First-principles data

At the DFT-PBE level, β-titanium shows a unit cell volume (2 atoms) of 34.51 Å³.
According to DFT-r2SCAN, CuInRhSc in F4̄3m, #216 has a unit cell volume of 262.9 Å³, a number of formula units Z of 4 and a volume per atom of 16.43 Å³.
At the PBE+D3(BJ) level, NbW2MoS8 in P-6m2 shows a unit cell volume of 211.6 Å³ and a number of formula units Z of 1.
According to SevenNet-l3i5 (machine-learned potential), Cd3Zn2Se3STe in Cm has a unit cell volume of 550.9 Å³ and a number of formula units Z of 2.
According to DFT-r2SCAN, BiMg₂Se in R3̄m, #166 has a unit cell volume (hexagonal axes, 12 atoms) of 286.1 Å³ and a volume per atom of 23.84 Å³.
At the HISS+SOC level, chalcopyrite As₂MgSn shows a unit cell volume of 436.0 Å³, a number of atoms in the cell of 16 and a volume per atom of 27.25 Å³.
At the r2SCAN+rVV10 level, CeK₂LaTe₄ in P2/m, #10 shows a unit cell volume of 304.3 Å³ and a number of atoms in the cell of 8.
According to optB88-vdW, Al₂SSe in R3m, #160 has a unit cell volume (hexagonal axes) of 284.2 Å³, a number of atoms in the cell of 12 and a volume per atom of 23.68 Å³.
At the DFT-r2SCAN level, BrF₂Y in P2₁/m, #11 shows a unit cell volume of 136.6 Å³ and a number of formula units Z of 2.
At the DFT (LDA) level, Ca₂MgTe₃ in P3̄m1, #164 shows a unit cell volume of 169.8 Å³, a number of atoms in the cell of 6 and a volume per atom of 28.30 Å³.
At the r2SCAN+U level, AsCuLiO₄ in P4₂/m, #84 shows a unit cell volume of 174.4 Å³, a number of atoms in the cell of 14 and a volume per atom of 12.46 Å³.
At the DFT-r2SCAN level, wurtzite GaSb in P63mc shows a unit cell volume of 115.2 Å³ and a number of atoms in the cell of 4.
At the DFT-PBEsol level, Al₂AsGaInN₃ in Cm, #8 shows a unit cell volume of 226.5 Å³ and a number of atoms in the cell of 16.
At the DFT-r2SCAN level, NiPd₂Te₄ in C2/m, #12 shows a unit cell volume (14 atoms) of 311.8 Å³.
At the DFT-PBEsol level, CsN₂ in I4/mmm, #139 shows a unit cell volume (Z = 2) of 148.9 Å³ and a volume per atom of 24.82 Å³.
At the r2SCAN+rVV10 level, F₃LiV in Fddd, #70 shows a unit cell volume (80 atoms) of 883.2 Å³.
According to DFT-r2SCAN, Mg₅O₈Zn₃ in P4/mmm, #123 has a unit cell volume of 151.4 Å³, a number of formula units Z of 1 and a volume per atom of 9.460 Å³.
At the MS-B86bl level, GdS₂Tl in R3̄m, #166 shows a unit cell volume (hexagonal axes) of 327.6 Å³ and a number of formula units Z of 3.
According to PET-OMAD-S (machine-learned potential), MoTa₆W in I4/mmm, #139 has a unit cell volume of 273.1 Å³ and a number of atoms in the cell of 16.
According to DFT-r2SCAN, HgIn₂Te₄ in Aem2, #39 has a unit cell volume of 1017 Å³ and a number of formula units Z of 4.
At the DFT-r2SCAN level, Au₂NiZn₃ in P4/mmm, #123 shows a unit cell volume of 85.68 Å³, a number of atoms in the cell of 6 and a volume per atom of 14.28 Å³.
According to r2SCAN+rVV10, Br₆Tl₂Zr in R3̄, #148 has a unit cell volume (hexagonal axes, 27 atoms) of 857.2 Å³.
According to DFT-r2SCAN, BGa₂Mo in P4/nmm, #129 has a unit cell volume of 117.4 Å³ and a number of atoms in the cell of 8.
According to DFT-PBEsol, AgInS₅Zn₃ in P1, #1 has a unit cell volume (20 atoms) of 418.7 Å³.
At the DFT-PBEsol level, GeOSc₃ in Pm3̄m, #221 shows a unit cell volume of 78.83 Å³, a number of formula units Z of 1 and a volume per atom of 15.77 Å³.
According to DFT-r2SCAN, AgLaY in Pnma, #62 has a unit cell volume (Z = 4) of 354.7 Å³.
According to DFT-r2SCAN, AlCoNbNi in F4̄3m, #216 has a unit cell volume of 211.9 Å³ and a number of atoms in the cell of 16.
According to r2SCAN+rVV10, In2SbAs in P-4m2 has a unit cell volume of 125.3 Å³ and a number of atoms in the cell of 4.
According to DFT-PBE, EuPdTe in P6₃/mmc, #194 has a unit cell volume (Z = 2) of 154.0 Å³.
According to DFT-PBEsol, strontium aluminum niobate in P4/mmm, #123 has a unit cell volume (10 atoms) of 118.4 Å³.
At the DFT-PBEsol level, Cu₂La₂O₃S in R3̄m, #166 shows a unit cell volume (hexagonal axes, Z = 6) of 999.2 Å³ and a volume per atom of 20.82 Å³.
At the PET-MAD-S 1.6 (machine-learned potential) level, AlGa₂Ir₃ in P4/mmm, #123 shows a unit cell volume of 82.25 Å³, a number of formula units Z of 1 and a volume per atom of 13.71 Å³.